Simulation summary

CoRh2Ga4 in R-3m, rhombohedral by DFT (r2SCAN) -> Co-3d N(EF) per eV per Co atom 1.04, Rh-4d N(EF) per eV per Rh atom 0.46, Ga-4s N(EF) per eV per Ga atom 0.037, Ga-4p N(EF) per eV per Ga atom 0.26
P63/mcm Sc5Si3(0001) on P63/mmc InSe(0001) by r²SCAN+rVV10 -> shortest interatomic distance across the interface 2.57 Å, interface dipole potential step ΔV -2.74 eV